## In2Al3Sb2As3 in R3m
PBEsol results
volume of the conventional unit cell (hexagonal axes): 820.0 Å³
number of formula units Z: 3

## NiCd3O4 in Pmmm
HSE12s results
volume of the conventional unit cell (Z = 1): 95.60 Å³

## MgHfN2 in R-3m
HSE06 results
volume of the conventional unit cell (hexagonal axes): 134.4 Å³
number of atoms in the cell: 12

## chalcopyrite ZnGeAs2 in I-42d
HSE06 results
volume of the conventional unit cell (Z = 4): 364.5 Å³

## ErScIr4Si4 in P4mm
PBE results
volume of the conventional unit cell (Z = 1): 163.7 Å³
volume per atom: 16.37 Å³

## TaW2S2Se4 in P3m1
rev-vdW-DF2 results
volume of the conventional unit cell: 186.2 Å³
number of formula units Z: 1

## Zn28PdO30 in P3
r²SCAN results
volume of the conventional unit cell: 697.4 Å³
number of formula units Z: 1

## CuInSiSe4 in I-4
MACE-MPA-0 (machine-learned potential) results
volume of the conventional unit cell (14 atoms): 364.5 Å³
volume per atom: 26.03 Å³

## WMoS2Te2 in Cm
r2SCAN+D3(BJ) results
volume of the conventional unit cell: 266.3 Å³
number of formula units Z: 2

## brannerite-type MnV2O6 in C2/m
r²SCAN results
volume of the conventional unit cell (18 atoms): 200.7 Å³
volume per atom: 11.15 Å³

## HfAuAg in P4/mmm
PBEsol results
volume of the conventional unit cell (Z = 2): 107.6 Å³
volume per atom: 17.93 Å³

## B4 MgSe
LDA results
volume of the conventional unit cell (Z = 2): 104.1 Å³

## AcWN3 in Amm2
HSE06 results
volume of the conventional unit cell (10 atoms): 134.2 Å³

## RaB2C2 in I4/mcm
r²SCAN results
volume of the conventional unit cell (Z = 4): 280.4 Å³

## Mg2OsRuO8 in P2
PBEsol results
volume of the conventional unit cell: 129.4 Å³
number of formula units Z: 1

## InHI in Immm
PBEsol results
volume of the conventional unit cell (Z = 4): 344.0 Å³